DFT results

When Li3HoEr2Se6 (C2/m) is calculated with DFT-r2SCAN, the volume of the conventional unit cell (Z = 2) is 545.0 Å³. When TiPt3Sb5 (P21) is calculated with r2SCAN+rVV10, the cell volume V (36 atoms) is 787.0 Å³. We ran DFT-r2SCAN on NiPd3Au2 (Cmmm) and found that its conventional cell volume (Z = 4) is 364.3 Å³. When InAlN2 (P3m1) is calculated with SevenNet-0 (machine-learned potential), the unit cell volume is 159.1 Å³ and the number of atoms in the cell is 12.